First-principles data

Calculations on La3FeO7 [Cmcm] with r2SCAN+U yield a G of 53.1 GPa, a Young's modulus of elasticity of 138 GPa, a Poisson's ratio of 0.30, a volumetric mass density of 6.28 g/cm³, a modulus of hydrostatic compression of 110 GPa and a universal anisotropy of 0.27.
Calculations on a gallium-for-germanium substitution in Li2BaGeO4 [I-42m] (Ga doping level: 25%) with GGA-PBEsol (remark: doubtful: the moment doesn't fit the electron count, so bands are partly filled on this k-mesh) yield a calculated maximum gap around the Fermi energy of 3.763 eV and a calculated HOMO-LUMO energy gap ΔE_HL of 0.000 eV.
With r²SCAN, we obtain for ScZrPt2 [Cmcm] a position of the reflectivity dip of 420 nm and a reflectance at the dip of 33 %.
Calculations on an erbium-for-gallium substitution in Rh2O3(II)-type gallium(III) oxide (growth conditions giving the lowest defect formation energy) with r2SCAN with HSE06 band edges (remark: further charges may be stable) yield a charge-state +2 formation energy (E_F at the VB maximum) of 0.58 eV, a charge-state +1 formation energy (E_F at the VB maximum) of 0.78 eV and a charge-state 0 formation energy (E_F at the VB maximum) of 1.73 eV.